[GFN1-xTB (tight binding)] zinc-blende AlP (space group F-43m), -1% uniaxial strain along [001]: strain energy per atom = 0.435 meV/atom, uniaxial stress (tension positive) = -0.654 GPa
[MS2] Ca3BN3 (space group P4/mmm), -3.6% biaxial strain in the (001) plane, other dimensions held: strain energy per atom = 31.74 meV/atom, direction-averaged in-plane stress σip (positive for tension) = -9.987 GPa
[MS2] zinc-blende BeS (space group F-43m), +3% uniaxial strain along [111]: strain energy per atom = 7.916 meV/atom, uniaxial stress (tension positive) = 5.947 GPa
[EAM (force field)] Ni2PtCo2 (space group R3m), +3.6% biaxial strain in the (11-20) plane, other dimensions held: strain energy per atom = 35.15 meV/atom, direction-averaged in-plane stress σip (positive for tension) = 12.13 GPa
[SevenNet-l3i5 (machine-learned potential)] Ta2O5 (space group Cmmm), +2.4% uniaxial strain along [010]: strain energy per atom = 5.871 meV/atom, uniaxial stress (tension positive) = 5.397 GPa
[PET-MAD-S 1.6 (machine-learned potential)] ZnTe (space group F-43m), +3% uniaxial strain along [111]: strain energy per atom = 6.317 meV/atom, uniaxial stress (tension positive) = 2.306 GPa
[LDA] CdI2-type HfSe2, -1.5% biaxial strain in the (0001) plane, other dimensions held: strain energy per atom = 5.521 meV/atom, direction-averaged in-plane stress σip (positive for tension) = -2.099 GPa
[PBEsol+D3] AlBNAs (space group R3m), +1.6% biaxial strain in the (10-10) plane: strain energy per atom = 6.919 meV/atom, direction-averaged in-plane stress σip (positive for tension) = 5.669 GPa
[PET-OMAD-S (machine-learned potential)] GaSb, +2.4% biaxial strain in the (001) plane: strain energy per atom = 6.730 meV/atom, direction-averaged in-plane stress σip (positive for tension) = 1.563 GPa
[PET-OMAD-S+D3(BJ) (machine-learned potential)] LiC (space group Immm), -0.8% biaxial strain in the (001) plane: strain energy per atom = 0.583 meV/atom, direction-averaged in-plane stress σip (positive for tension) = -1.097 GPa
[PBEsol] Sn2Pb3S5 (space group C2/m), +3.38% shear strain between [100] and [010]: strain energy per atom = 1.547 meV/atom, shear stress = 0.589 GPa
[MACE-MPA-0 (machine-learned potential)] Al3GaSb2As2 (space group Fmm2), +1.6% biaxial strain in the (001) plane, other dimensions held: strain energy per atom = 5.063 meV/atom, direction-averaged in-plane stress σip (positive for tension) = 1.852 GPa
[MEAM (force field)] rock-salt TiN (space group Fm-3m), +2.4% uniaxial strain along [001]: strain energy per atom = 9.647 meV/atom, uniaxial stress (tension positive) = 13.08 GPa
[PBEsol] calcite-type CdCO3, +1.5% uniaxial strain along [0001], other dimensions held: strain energy per atom = 0.620 meV/atom, uniaxial stress (tension positive) = 1.440 GPa
[PBEsol] TiSi2C3 (space group P3m1), -1.5% biaxial strain in the (0001) plane: strain energy per atom = 8.016 meV/atom, direction-averaged in-plane stress σip (positive for tension) = -7.393 GPa
[LDA] B2NAs (space group P-4m2), -1% biaxial strain in the (001) plane: strain energy per atom = 2.746 meV/atom, direction-averaged in-plane stress σip (positive for tension) = -4.836 GPa